Simulation summary

1. trigonal Sb4SnTe7 [P-3m1, No. 164]: r²SCAN (remark: doubtful: the gap is so narrow that the bands may be inverted) conduction-band effective mass 0.15 mₑ
2. monoclinic Ba2La2O5 (barium lanthanum oxide) [P21/c, No. 14]: PBEsol (remark: doubtful) conduction-band effective mass 0.98 mₑ